Simulation summary

1. monoclinic Ni3SnS2Se2 (space group C2), neutral sulfur vacancy defect, 32-atom supercell: r²SCAN maximum host-atom displacement 1.226 Å
2. trigonal Zn6S3Se2Te (space group P3m1), neutral oxygen in an interstitial position, 36-atom supercell: HSE maximum host-atom displacement 1.283 Å
3. hexagonal Sn6Ta6La (space group P6/mmm), neutral lanthanum self-interstitial, 26-atom supercell: r²SCAN maximum host-atom displacement 1.100 Å
4. monoclinic Pd3La2Ge5 (space group C2/c), neutral germanium self-interstitial, 40-atom supercell: r²SCAN maximum host-atom displacement 0.522 Å
5. monoclinic NiFeSb6 (space group C2/m), neutral antimony self-interstitial, 32-atom supercell: r²SCAN maximum host-atom displacement 0.237 Å